Simulation summary

formula & symmetry & functional & result \\
\hline
ordered Ga$_{0.25}$Sc$_{0.25}$Al$_{0.5}$N & I$\bar{4}$m2 & r2SCAN & cell volume (16 atoms) 151.2 Å³ \\
AuGe$_2$Pd$_7$ & I4/mmm & r2SCAN & cell volume (20 atoms) 320.6 Å³ \\
RuTe$_2$Zr$_6$ & P$\bar{6}$2m & LDA & cell volume 186.5 Å³; number of formula units Z 1 \\
AsCoNi & F$\bar{4}$3m & PET-OMat-S (machine-learned potential) & cell volume 158.9 Å³; number of formula units Z 4 \\
Ta3Te2Se4 & Cm & BEEF-vdW & cell volume 458.6 Å³; number of atoms in the cell 18 \\
AsIZn$_2$ & P$\bar{6}$m2 & PBEsol & cell volume 86.93 Å³; number of atoms in the cell 4 \\
ordered Sn$_{0.25}$Ge$_{0.5}$Si$_{0.25}$ & I$\bar{4}$2d & r2SCAN & cell volume 394.4 Å³; number of atoms in the cell 16 \\
cubic antiperovskite CMgNi$_3$ & - & revTPSS & cell volume 53.86 Å³; number of atoms in the cell 5 \\
LiIn5Se8 & Pmma & r²SCAN+rVV10 & cell volume (Z = 2) 724.1 Å³ \\
Li$_2$N$_2$Sn & P$\bar{3}$m1 & MACE-MPA-0 (machine-learned potential) & cell volume (5 atoms) 51.76 Å³ \\
CuO$_3$Pr & R$\bar{3}$c & r²SCAN+U & cell volume (hexagonal axes) 340.5 Å³; number of atoms in the cell 30 \\
L11 PdPt & - & EAM (force field) & cell volume (hexagonal axes, 6 atoms) 88.36 Å³ \\
Ba$_3$Lu$_2$O$_7$ & I4/mmm & r2SCAN & cell volume 400.6 Å³; number of formula units Z 2 \\
Ag$_5$Sn$_4$ & I4/mmm & PBEsol & cell volume (18 atoms) 367.7 Å³; volume per atom 20.43 Å³ \\
Cd4Hg2SeSTe4 & C2, monoclinic & Stillinger-Weber (force field) & cell volume (24 atoms) 750.2 Å³; volume per atom 31.26 Å³ \\
CoPt$_7$ & I4/mmm & MACE-MPA-0 (machine-learned potential) & cell volume 243.3 Å³; number of atoms in the cell 16; volume per atom 15.20 Å³ \\
Fe$_2$MnTi$_3$ & P4/mmm & PBEsol & cell volume (6 atoms) 75.41 Å³ \\
P$_2$S$_6$Sr$_2$ & R$\bar{3}$ & r²SCAN+rVV10 & cell volume (hexagonal axes, Z = 3) 725.7 Å³ \\
MoRu2IrAl2 & I4mm & PET-OMAD-S (machine-learned potential) & cell volume (24 atoms) 325.9 Å³ \\
F$_4$GaNa & Cmcm & r2SCAN & cell volume 310.9 Å³; number of atoms in the cell 24 \\
MgSSe$_2$Zn$_2$ & Cm & MACE-MPA-0 (machine-learned potential) & cell volume (12 atoms) 283.4 Å³ \\
Cl$_8$K$_2$Mg$_2$Pd & C2/m & PET-OMat-S (machine-learned potential) & cell volume (Z = 2) 699.0 Å³ \\
GePt$_5$ & P$\bar{1}$ & optB88-vdW & cell volume 95.44 Å³; number of atoms in the cell 6; volume per atom 15.91 Å³ \\
D022 Al$_3$Hf & I4/mmm & r²SCAN+rVV10 & cell volume (Z = 2) 135.4 Å³; volume per atom 16.93 Å³ \\